Compound; Symmetry; System; Functional; Remark; Lowest stable charge state q_min [e]
zinc blende GaAs; -; Ga_{As}-Cu_{Ga}; HSE06; "Cu_Ga–Ga_As can rearrange into a lower defect; shallow levels aren't counted"; -2
alpha-BeO; -; Vac_{O} defect; HSE06; "some electrons of v_O(-4) may be the host's own; v_O(-4) has rearranged away from the named sites; v_O(-4) may not be converged; the host may rearrange around v_O(-4); shallow levels aren't counted"; -4
ordered Hf0.5Zr0.5O2; Pc, No. 7; H_{i}-Sr_{Hf}, ordered alloy; HSE06; shallow levels aren't counted; -3
monoclinic ZrO2; P21/c; Ga on Zr's site next to La on Zr's site; HSE06; shallow levels aren't counted; -2
anatase (TiO2); -; Vac_{Ti}-Nb_{Ti}; HSE06; shallow levels aren't counted; -3
wurtzite GaN; P63mc; Cd on Ga's site next to a vacancy of Ga; HSE06; "Cd_Ga–v_Ga(-4) may not be converged; Cd_Ga–v_Ga can rearrange into a lower defect; shallow levels aren't counted"; -4
InGaZnO4; P2/m, No. 10; Vac_{Zn}-Li_{Zn}, ordered alloy; HSE06; shallow levels aren't counted; -3